According to DFT (r2SCAN), PdCrO4 (space group I41md) has a fractional change in magnetic moment per fractional change in volume of 0.77 and a bulk modulus of 243 GPa.
At the DFT (r2SCAN) level, orthorhombic CaAuInAl intermetallic (space group Amm2, orthorhombic) shows an optical dielectric constant (real part, 633 nm) of -0.86 and an imaginary part of the relative permittivity at 633 nm of 24.
According to DFT (r2SCAN), YBi(AsO4)2 (space group I-4m2) has an Y-site V_zz of -2.54 ×10²¹ V/m², an Y-site field-gradient asymmetry parameter of 0.00, a Bi-site V_zz of -8.19 ×10²¹ V/m², a Bi-site field-gradient asymmetry parameter of 0.00, a size of the Bi NMR quadrupolar coupling C_Q of 83.6 MHz and a highest-frequency Bi NQR line of 13.9 MHz.
According to SevenNet-0 (machine-learned potential), tetragonal SrLaN (strontium lanthanum nitride) (space group P4/nmm, tetragonal) (remark: doubtful: it relaxed to a cell whose proportions differ from the given one's by over 8%; without LO-TO splitting) has an ω_max(Γ) of 336 1/cm.
According to DFT (PBEsol), trigonal RhCo5Ni4 intermetallic (space group P3m1, trigonal) (-1.5% biaxial strain in the (0001) plane) has a magnetic moment of 1.13 μB/atom.
According to DFT (r2SCAN), tetragonal Zr2Pd9Sn intermetallic (space group P4/mmm, tetragonal) has an absorption cross section per particle volume (C_abs/V) for a small sphere immersed in water, 400 to 700 nm of 9.7 μm²/μm³ and an absorption cross section per particle volume (C_abs/V) for a small sphere immersed in water, 700 to 1350 nm of 2.6 μm²/μm³.
According to r2SCAN with HSE06 band edges, Si on Se's site in Ga2SiSe (space group I-42d) (in the growth that favours it most) has a formation energy E_f of the defect with charge 0 for a Fermi level at the top of the valence band of 1.80 eV, a formation energy E_f of the defect with charge -1 for a Fermi level at the top of the valence band of 2.02 eV and a formation energy E_f of the defect with charge -2 for a Fermi level at the top of the valence band of 2.55 eV.
At the PET-OMat-S (machine-learned potential) level, monoclinic AgBa2Br5 (silver barium bromide) (space group C2/c, monoclinic) shows a bulk elastic modulus of 20 GPa.
At the DFT (r2SCAN) level, the (11-22) surface of BaNi2P4 (space group P6222) (no spin) shows a workfunction of 3.71 eV.
According to DFT (r2SCAN), MgNiGa2 (space group Cmcm) has a (1/ρ)(dρ/dT) at 300 K of 0.36 % per K, a specific electrical resistance at 77 K of 1.7 uOhm cm, an electrical resistivity ρ at 300 K of a 8 nm wire oriented along the most favourable of the three axes of 19 uOhm cm, a current-weighted electron mean free path at 300 K of 11 nm, a τ_Drude (300 K) of 13 fs and a κ_el at 300 K from the Wiedemann–Franz relation of 69 W m⁻¹ K⁻¹.
At the r2SCAN+U level, orthorhombic GdCo2CmO6 (space group Pmc2_1, orthorhombic) shows an electron effective mass m* of 1.20 mₑ.
According to r2SCAN+U, rhombohedral NiPdF6 (nickel palladium fluoride) (space group R-3, rhombohedral) has a highest magnetic moment on any atom of 1.73 μB, a magnetic polarization J of 0.25 T and an energy of the lowest non-ferromagnetic order relative to the ferromagnetic state of 1 meV per magnetic atom. In experiments on it, the saturation moment per atom is 0.177 μB (LiSbF6 type, 4.2 K, magnetization vs 1/H).
At the hybrid DFT (HSE06) level, the (11-20) face of rhombohedral Be2Zn3Se5 (beryllium zinc selenide) (space group R3m, rhombohedral) (3.8 Å film) shows a calculated minimum direct band gap of 3.888 eV.
At the r2SCAN+rVV10 shifted to the HSE06 gap level, C10H7Cu3I2N2S (space group C2/m) shows a calculated absorption onset energy minus bandgap of 0.10 eV, a direct absorption onset at α = 10 μm⁻¹ of 2.74 eV, a direct absorption coefficient at 589 nm of 0.00 per μm and an ideal solar cell efficiency for a 0.5 μm thick absorber with direct absorption only of 11.6 %.
At the r2SCAN+rVV10 level, monoclinic BiScIn2S6 (bismuth scandium indium sulfide) (space group P2_1/m, monoclinic) shows a slope of E_g versus pressure of -52.3 meV/GPa, a calculated bandgap volume deformation potential α_V of 1.88 eV, a calculated dE_g^dir/d ln V of -2.70 eV and a bulk modulus of 36.0 GPa.
At the r2SCAN + spin-orbit coupling level, D024 HfPd3 (space group P6_3/mmc, hexagonal) (remark: The undoped crystal's own electrons and holes change the coefficient by 10 μV/K or more up to 10²¹ per cm³ at 300 K, up to 10²¹ at 600 K and up to 10²¹ at 900 K, and the second set's often at heavier doping and lower temperature too. Those values hang on the overlap, and on giving electrons and holes the same relaxation time. HSE06 gives these bands no gap) shows an undoped a-axis Seebeck coefficient at 300 K of 6 μV K⁻¹, an undoped a-axis Seebeck coefficient at 600 K of 12 μV K⁻¹, an undoped a-axis Seebeck coefficient at 900 K of 18 μV K⁻¹, a thermoelectric power of the undoped crystal parallel to the c axis at 300 K of -4 μV K⁻¹, a thermoelectric power of the undoped crystal parallel to the c axis at 600 K of -7 μV K⁻¹ and a thermoelectric power of the undoped crystal parallel to the c axis at 900 K of -7 μV K⁻¹.
At the r2SCAN+U level, triclinic Mg3Fe4V6O24 (magnesium iron vanadium oxide) (space group P-1, triclinic) shows a volume per atom of 12.5 Å³/atom.
At the r2SCAN+rVV10 level, tetragonal NaSnSbBr6 (space group P4_2nm, tetragonal) shows a Sb-site V_zz of 1.44 ×10²¹ V/m², a Sb-site field-gradient asymmetry parameter of 0.69, a size of the Sb NMR quadrupolar coupling C_Q of 18.9 MHz and a highest-frequency Sb NQR line of 5.25 MHz.
At the hybrid DFT (HSE06) level, tetragonal Sr2PtH4 (strontium platinum hydride) (space group I4/mmm, tetragonal) (+2% biaxial strain in the (001) plane, other dimensions held) shows a calculated band-gap energy of 1.41 eV.
According to DFT (r2SCAN), MgS (space group R3m) (remark: signs depend on the cell's orientation) has a piezoelectric tensor component e15 of -0.18 C m⁻², a piezoelectric tensor component e22 of 0.09 C m⁻², a piezoelectric tensor component e31 of -0.23 C m⁻² and a piezoelectric tensor component e33 of 0.51 C m⁻².
According to DD-RSH-CAM, H_i in rhombohedral BaTiO3 (space group R3m, rhombohedral) (remark: further charges may be stable) has a (+1/0) defect level above the top of the valence band of 3.59 eV.
According to TASK, triclinic Ru3As7P5 (space group P1, triclinic) (+3% uniaxial strain along [010], other dimensions held) has a calculated band-gap energy of 0.99 eV.
At the r2SCAN+rVV10 level, W3MoS8 (space group P-6m2) (at 300 K) shows a lattice component of thermal conductivity (κ_l) of 120 W m⁻¹ K⁻¹, an isotopically pure lattice thermal conductivity of 160 W m⁻¹ K⁻¹, a lattice thermal conductivity including grain-boundary scattering (100 nm grains) of 30 W m⁻¹ K⁻¹, a lattice thermal diffusivity of 64 mm²/s, a ρc_v of 1.93 MJ/(m³ K) and a heat-capacity-weighted mean anharmonic linewidth relative to frequency (%) of 0.15.
At the DFT (r2SCAN) level, the 119Sn nuclear gamma resonance (NGR) spectrum of monoclinic Ag3AlSn intermetallic (space group P2_1/m, monoclinic) shows a Sn Mössbauer isomer shift with respect to CaSnO3 or SnO2 of 2.20 mm/s, a Mössbauer quadrupole splitting of tin of 0.72 mm/s, a Sn-site V_zz of -8.04 ×10²¹ V/m² and a Sn-site field-gradient asymmetry parameter of 0.73.
At the DFT (r2SCAN) level, monoclinic Pd2RuF8 (palladium ruthenium fluoride) (space group C2/m, monoclinic) shows a mean local plus induced spin moment per Pd atom of 2 μB and a mean local plus induced spin moment per Ru atom of 2 μB.
At the HSE06+BSE level, trigonal HgB2C8N8 (space group P-3m1, trigonal) (-3% biaxial strain in the (0001) plane) shows a binding energy of the lowest Q = 0 exciton of 1.939 eV and a refractive index n at 589 nm with electron-hole interaction of 1.652.
At the DFT (r2SCAN) level, orthorhombic CsPr(SO4)2 (space group Pnna, orthorhombic) shows an elastic tensor component C11 of 53.4 GPa, an elastic tensor component C12 of 21.0 GPa, an elastic tensor component C13 of 26.3 GPa, an elastic tensor component C22 of 32.4 GPa, an elastic tensor component C23 of 20.9 GPa and an elastic tensor component C33 of 74.7 GPa.
According to r2SCAN+rVV10, monoclinic PtBi5 intermetallic (space group Cm, monoclinic) has an interband ε_2 at 0.5 eV of 90, an interband ε_2 at 0.75 eV of 84, an interband ε_2 at 1 eV of 67, an interband ε_2 at 1.25 eV of 53, an interband ε_2 at 1.5 eV of 42 and an interband ε_2 at 2 eV of 33.
At the r2SCAN+rVV10 level, rhombohedral Li4RaBi2 intermetallic (space group R-3m, rhombohedral) shows an average Li Bader charge of 0.86 e, an average Ra Bader charge of 1.30 e and an average Bi Bader charge of -2.37 e.
According to DFT (r2SCAN), tetragonal Au2AlBSe4 (space group I-4, tetragonal) has an electron effective mass m* of 0.09 mₑ.
At the DFT (r2SCAN) level, Zr3InN (space group C2/m) shows an interband ε_2 at 3 eV of 15 and an interband ε_2 at 5 eV of 8.7.
At the DFT (r2SCAN) level, the (10-11) surface of Ba3Gd4O9 (space group R32) (ending in O over BaO, from the bulk band edges) shows a surface EA of 0.91 eV.